{"formula": "Sc2Ni3Ru", "sg": "P63/mmc", "xc": "r2SCAN meta-GGA", "shear modulus μ [GPa]": 57}
{"formula": "Al2SiSe", "sg": "#122", "xc": "r2SCAN meta-GGA", "constant-volume specific heat capacity at 298 K [J/(g K)]": 0.538}
{"formula": "strontium zinc oxide", "sg": "#62", "case": "Zn(i)", "xc": "HSE06 hybrid DFT", "E(+2/0) - E_VBM [eV]": 3.11, "E_CBM - E(+2/0) [eV]": 0.73}
{"formula": "B2CS", "sg": "I-42d", "case": "Si on B's site, in the growth that favours it most", "xc": "r2SCAN with HSE06 band edges", "defect formation energy at the valence band maximum (q = +1) [eV]": 1.08, "defect formation energy at the valence band maximum (q = 0) [eV]": 3.23}
{"formula": "Ru2ZnAl3", "sg": "#65", "xc": "HSE06 hybrid DFT", "min. optical phonon freq. at Γ (imag. as negative) [1/cm]": 95.87}
{"formula": "AgAlSeS", "sg": "#9", "case": "hole carriers", "xc": "r2SCAN with spin–orbit coupling", "thermoelectric power at 300 K and a carrier density of 1e+18 cm⁻³ [μV K⁻¹]": 652, "thermoelectric power at 300 K and a carrier density of 1e+19 cm⁻³ [μV K⁻¹]": 456, "thermoelectric power at 300 K and a carrier density of 1e+20 cm⁻³ [μV K⁻¹]": 275, "thermoelectric power at 300 K and a carrier density of 1e+21 cm⁻³ [μV K⁻¹]": 129}
{"formula": "Ba3MgPa2O9", "sg": "#164", "xc": "r2SCAN meta-GGA", "principal EFG component Vzz at the Mg site [×10²¹ V/m²]": 0.02, "ηQ(Mg)": 0.00, "absolute value of the nuclear quadrupole coupling constant of magnesium [MHz]": 0.096, "Mg NQR frequency ν_NQR (highest line) [MHz]": 0.029, "principal EFG component Vzz at the Pa site [×10²¹ V/m²]": -3.46, "ηQ(Pa)": 0.00}
{"formula": "LuIr3B2", "sg": "#191", "xc": "r2SCAN with spin–orbit coupling", "remark": "The undoped crystal's own electrons and holes change the coefficient by 10 μV/K or more up to 10²¹ per cm³ at 300 K, up to 10²¹ at 600 K and up to 10²¹ at 900 K, and the second set's often at heavier doping and lower temperature too. Those values, of which some even have their sign reversed, hang on the overlap, and on giving electrons and holes the same relaxation time. r2SCAN can close a real gap", "intrinsic S at T = 300 K (DOS scattering model) [μV K⁻¹]": -12, "intrinsic S at T = 600 K (DOS scattering model) [μV K⁻¹]": -16, "intrinsic S at T = 900 K (DOS scattering model) [μV K⁻¹]": -25}
{"formula": "orthorhombic-I hafnia", "case": "Ni(Hf)", "xc": "r2SCAN with HSE06 band edges", "remark": "further charges may be stable", "E_CBM - E(+4/+3) [eV]": 5.50, "E(+3/+2) - E_VBM [eV]": 0.72, "E_CBM - E(+3/+2) [eV]": 5.25, "E(+2/0) - E_VBM [eV]": 1.06, "E_CBM - E(+2/0) [eV]": 4.91}
{"formula": "La2IrTa3O12", "sg": "P-1", "xc": "r2SCANh", "mass density [g/cm³]": 8.26, "signed distance to the hull of all other phases (positive above) [meV atom⁻¹]": 54}
{"formula": "CaSn2Te3", "sg": "#71", "case": "evaluated at temperature T = 300 K", "xc": "r2SCAN+rVV10", "lattice thermal conductivity along the a axis [W/(m·K)]": 1.3, "κ_lat (b axis) [W/(m·K)]": 2.3, "lattice thermal conductivity along the c axis [W/(m·K)]": 1.1}
{"formula": "Rh3PtGe2", "sg": "Pmc21", "xc": "r2SCAN meta-GGA", "distance between the nearest rhodium and germanium atoms [Å]": 2.44, "distance between the nearest platinum and germanium atoms [Å]": 2.56}
{"formula": "R-3c AlF3(01-12) on P63mc AlN(10-10)", "xc": "r2SCAN+rVV10", "work of separation per unit area [J m⁻²]": 1.38, "minimum interfacial distance [Å]": 1.75, "interface dipole barrier [eV]": 2.26}
{"formula": "Zr6NiZn2", "sg": "#189", "xc": "r2SCAN meta-GGA", "Zr 4d electron count per atom (filled states)": 3.2, "occupied Zr 4d band centre relative to EF [eV]": -1.46, "Ni 3d electron count per atom (filled states)": 8.7, "occupied Ni 3d band centre relative to EF [eV]": -2.71, "Zn 3d electron count per atom (filled states)": 9.9, "occupied Zn 3d band centre relative to EF [eV]": -6.96}
{"formula": "MgSnSb2", "sg": "#122", "xc": "r2SCAN meta-GGA", "temperature coefficient of the conduction band edge at 300 K (fixed lattice) [meV/K]": -0.17, "zero-point renormalization of the conduction band minimum at fixed lattice parameters [meV]": -12, "CBM renormalization at 300 K without thermal expansion [meV]": -55}
{"formula": "Na2Ca3I8", "sg": "C2/m", "xc": "r2SCAN+rVV10", "distance between the nearest sodium and iodine atoms [Å]": 3.06, "distance between the nearest calcium and iodine atoms [Å]": 3.07}
{"formula": "CaY5S6", "sg": "#12", "xc": "r2SCAN meta-GGA", "volume [Å³/atom]": 21}
{"formula": "LuZrZn6", "sg": "#187", "xc": "DFT (PBEsol)", "density of electronic states g(E) within roughly 0.2 eV on either side of the Fermi level [states/eV per atom]": 0.394}
{"formula": "Sc6Zn3Al", "sg": "#11", "xc": "r2SCAN meta-GGA", "plasma energy [eV]": 1.65, "Fermi-surface rms average of vF [×10⁵ m/s]": 1.70, "electrical resistivity times electron MFP [×10⁻¹⁶ Ω m²]": 33.6, "minimum unscreened plasma frequency [eV]": 1.54, "plasma frequency along the direction where it is highest [eV]": 1.70, "product of resistivity and electron mean free path along the most favourable axis [×10⁻¹⁶ Ω m²]": 31.4}
{"formula": "B2 barium telluride", "case": "at 3 GPa", "xc": "PET-MAD-S 1.6 (machine-learned potential)", "lattice thermal conductivity (κxx + κyy + κzz)/3 at 300 K [W/(m·K)]": 3.128, "mean phonon thermal conductivity κph at 300 K, excluding phonon-isotope scattering [W/(m·K)]": 3.161}
{"formula": "ZnBe3MoN4", "sg": "#160", "xc": "r2SCAN meta-GGA", "bulk modulus [GPa]": 240}
{"formula": "CrVMoO7", "sg": "#2", "case": "evaluated at temperature T = 300 K", "xc": "r2SCAN+U", "phonon frequency at 50% of cumulative κ_lat (grain size 100 nm) [1/cm]": 88, "phonon frequency at 90% of cumulative κ_lat (grain size 100 nm) [1/cm]": 319}
{"formula": "CoNi4Ir7", "sg": "#65", "xc": "r2SCAN meta-GGA", "formation energy per atom [eV atom⁻¹]": 0.1}
{"formula": "Ti3GeN", "sg": "Cmcm", "xc": "r2SCAN meta-GGA", "formation energy per atom [eV atom⁻¹]": -1.3}